{"compound": "monoclinic Al₂Te₄O₁₁", "space_group": "P2₁/c", "method": "G0W0 from r2SCAN", "theoretical G0W0 band gap [eV]": 4.77}
{"compound": "scheelite-type hafnium germanate", "method": "G0W0 from r2SCAN", "theoretical G0W0 band gap [eV]": 6.87}